orthorhombic ordered Nb$_{0.5}$Ta$_{0.5}$Ru$_{2}$ [#38] / SevenNet-l3i5 (machine-learned potential) (remark: doubtful: the cell and its end members may not have kept one structure) / energy of mixing from NbTa5 and NbRu5 in the Cmmm structure: -167.3 meV/atom